Calculated properties

DFT-PBE gives Ni3O6P (P-3m1) a cell volume V of 195.2 Å³ and a number of atoms in the cell of 20. r²SCAN+rVV10 gives BiInLa4O (Cmcm) a unit-cell volume (28 atoms) of 835.8 Å³. DFT-r2SCAN gives CoY3Zn2 (P4/mmm) a volume of the conventional unit cell of 129.9 Å³, a number of atoms in the cell of 6 and a volume per atom of 21.64 Å³. DFT-PBE gives Ge5Ni8Si3 (Pm) a unit cell volume of 210.5 Å³ and a number of formula units Z of 1. PET-OMat-S (machine-learned potential) gives Ga6N5P (P3m1) a unit cell volume of 156.1 Å³ and a number of formula units Z of 1. r²SCANh gives pre-perovskite PbTiO3 (I4/m) a cell volume V of 584.8 Å³ and a number of formula units Z of 8. r²SCAN+U gives FeLiO8V2Zn (P1) a unit-cell volume (13 atoms) of 160.0 Å³ and a volume per atom of 12.31 Å³. DFT-PBEsol gives Ba2NbO6Sn (Fm-3m) a unit cell volume (40 atoms) of 589.6 Å³.